First-principles data

With rev-vdW-DF2, we obtain for PbSnH₈ [Amm2] a unit-cell volume (Z = 2) of 240.6 Å³.

With r²SCAN+rVV10, we obtain for Re2Pt2Se5Te3 [P3m1] (remark: doubtful) a cell volume V of 277.3 Å³ and a number of atoms in the cell of 12.